Calculated properties

A cadmium substitutional on tin in tetragonal rutile tin dioxide was studied in r²SCAN with HSE06 band edges, where its number of singly occupied orbitals in the 0 charge state equals 2, its number of singly occupied orbitals in the -1 charge state equals 1 and its number of singly occupied orbitals in the -2 charge state equals 0.00.